{"formula": "AgGa3Al", "sg": "Pmma", "xc": "r2SCAN meta-GGA", "mean Bader charge (Ag) [e]": -0.18, "mean Bader charge (Ga) [e]": -0.28, "mean Bader charge (Al) [e]": 1.02}
{"formula": "V2Sb", "sg": "I4/mmm", "xc": "r2SCAN meta-GGA", "mean Bader charge (V) [e]": 0.56, "mean Bader charge (Sb) [e]": -1.13}